Computed values

r²SCAN run on Ca5LaCo6N6 (P21/m) finished: energy of formation = -0.73 eV/atom
r2SCAN+rVV10 run on Y3In2Te6 (C2/m) finished: interband ε2 (3 eV) = 16, interband ε2 (5 eV) = 11
r²SCAN run on Ni3Cu (Cmmm) finished: unscreened plasma energy of free electrons = 6.55 eV, least unscreened plasma energy over polarisations = 6.28 eV, plasmonic quality −ε1/ε2 at 633 nm = 0.71, sunlight absorbed by an opaque piece = 28 %, daylight through a 10 nm film = 25 %, width of hyperbolic range = 0.00 eV
PBEsol run on Sr2LuSbO6 (C2/m), with the lattice vectors of Sr2LuBiO6 finished: lowest optical phonon at the zone centre (negative if imaginary) = 54.63 cm⁻¹, mean electronic relative permittivity = 4.179, long-wavelength refractive index (mean over directions) = 2.044
r2SCAN + SOC run on BaMgSi (P4/nmm) (remark: The undoped crystal's own electrons and holes change the coefficient by 10 μV/K or more up to 10²⁰ per cm³ at 300 K, up to 10²⁰ at 600 K and up to 10²¹ at 900 K, and the second set's often at heavier doping and lower temperature too. Those values hang on the overlap, and on giving electrons and holes the same relaxation time. r2SCAN can close a real gap. HSE06 gives these bands no gap) finished: undoped Seebeck coefficient with scattering by density of states (300 K) = 1 μV/K, undoped Seebeck coefficient with scattering by density of states (600 K) = 0 μV/K, undoped Seebeck coefficient with scattering by density of states (900 K) = -5 μV/K
r²SCAN run on Zr2Pd3Au2 (C2/m) finished: states at Fermi level with spin-orbit coupling = 0.37 per eV per atom
r2SCAN, intrinsic part, bands filled at 300 K run on Ta3Zn2GaC (Fd-3m) finished: spin Hall conductivity in r2SCAN = -1502 ħ/e S/cm, spin Hall conductivity in r2SCAN with the spin along its own flow = 0 ħ/e S/cm
r2SCAN+rVV10 run on LaInAs (P4/nmm) finished: elastic constant (C11) = 99.8 GPa, elastic constant (C12) = 64.7 GPa, elastic constant (C13) = 15.4 GPa, elastic constant (C33) = 169 GPa, elastic constant (C44) = 15.2 GPa, elastic constant (C66) = 61.5 GPa